Computed values

Calculations on TaTi3Si4 [Pm] with DFT (LDA) yield a unit cell volume (Z = 1) of 114.2 Å³ and a volume per atom of 14.28 Å³.